{"formula": "La4Sn2I3", "sg": "P-3m1", "xc": "r²SCAN", "λ⟨ω²⟩ [meV²]": 34.9, "ω_log (r2SCAN) [meV]": 9.2}
{"formula": "Cu6Zn2Ge", "sg": "P-1", "xc": "r²SCAN", "λ⟨ω²⟩ [meV²]": 84.5, "ω_log (r2SCAN) [meV]": 13.4}